Calculated properties

ScCuMg2S4 in Pmm2, no. 25; r²SCAN; ΔE vs. I-42m order: 50.48 meV/atom
BiY2O2 in Cmce, no. 64, temperature: 300, bands: hse06, doping: 20; r2SCAN's bands fitted to HSE06's (with spin-orbit coupling); bandgap of the input band structure (HSE06 with spin-orbit coupling, negative if the bands overlap): -0.29 eV
PtNi4Co3 in Pmmm, no. 47; r²SCAN; magnetic moment per atom: 1.17 μB per atom
Ag2Pd2Sr3Ge4 in Immm, no. 71; r²SCAN; formation energy per atom: -0.60 eV per atom
PbEuF7 in P21; r²SCAN; magnetic moment on the europium atom: 5.86 μB
Fe2VSn in Fm-3m; rev-vdW-DF2; formation energy per atom: -0.06 eV per atom
CdCa3O4 in Pm-3m, no. 221, (110) surface; r²SCAN; surface energy per unit area: 1.14 J/m2
full-Heusler TiRu2Ge; r²SCAN; modulus of rigidity: 133 GPa; Young's modulus of elasticity: 339 GPa